compound	symmetry	system	theory	remark	result	experiment
TiNb3Mn4	P4/mmm	-	r2SCAN	-	volume 13.9 Å³/atom	-
K₂CoO₃	Cmce	-	r2SCAN	-	shear modulus 20 GPa; Young's modulus 51 GPa	-
half-Heusler TiPtGe	F-43m	-	HSE06	-	volume 17.4 Å³/atom	-
ZnInGaS₄	I-4	-	GW (G₀W₀@r2SCAN)	-	theoretical least direct gap 3.47 eV; quasiparticle weight at valence top 0.77; quasiparticle weight at conduction bottom 0.80; theoretical band gap with spin-orbit coupling 3.45 eV; theoretical least direct gap with spin-orbit coupling 3.45 eV	-
MnNi₂Al₅	I4/mmm	-	r2SCAN	-	mean Bader basin volume (Mn) 16.6 Å³; mean Bader basin volume (Ni) 18.7 Å³; mean Bader basin volume (Al) 10.3 Å³	-
Sc₂TaCo₃	Cmmm	-	r2SCAN	-	mean interband ε2 from 800 to 2500 nm 18	-
Eu₂GeSe₄	P2₁/m	-	r2SCAN+rVV10	-	gap slope with pressure -23.7 meV/GPa; theoretical gap slope with log volume 0.88 eV; theoretical least direct gap slope with log volume 0.52 eV; log moment slope with log volume 0.00; hydrostatic bulk modulus 37.2 GPa	-
SrPbCl₄	I4₁/amd	-	r2SCAN+rVV10	-	mean Bader basin volume (Sr) 18.6 Å³; mean Bader basin volume (Pb) 23.4 Å³; mean Bader basin volume (Cl) 30.5 Å³	-
AgCuF₃	P-1	neutral vacant F site, site 2i at 0.19 0.27 0.96, F-rich	r2SCAN	-	unrelaxed formation energy 3.96 eV; change of net moment 1 μB	-
ordered Sn₀.₇₅Ge₀.₂₅O₂	Pmmm	-0.5% biaxial strain in the (010) plane	LDA	-	electron effective mass 0.16 m_e	-
ordered Zr₀.₅Ti₀.₅Se₂	P2/m	-	HSE06+SOC	-	undoped Seebeck coefficient (third, 300 K) 61 μV/K; undoped Seebeck coefficient (third, 600 K) 209 μV/K; undoped Seebeck coefficient (third, 900 K) 225 μV/K	-
CaTeO₄ (calcium tellurate)	P2/c	-	r2SCAN	-	theoretical least direct gap with spin-orbit coupling 2.71 eV	-
BaGeBr₆	Fm-3m	-	GW (G₀W₀@r2SCAN)	-	theoretical band gap 3.27 eV	-
PtSi/Si(100) interface	-	-	r2SCAN with HSE06 band edges	this method failed its lab check	electron barrier 0.83 eV; hole barrier 0.29 eV	PtSi on Si: Schottky barrier for electrons 0.86 eV (single crystal, (100) face, 298 K, n-type Si, C-V), Schottky barrier for holes 0.2 eV (p-type, approximate value)
ScMgIrCu	F-43m	-	r2SCAN	-	formation energy -0.52 eV/atom	-
CsLaSiSe4	P21	-	r2SCAN+SOC	-	valence spin splitting 5 meV; valence spin splitting coefficient α 0.13 eV Å; conduction spin splitting 2 meV	-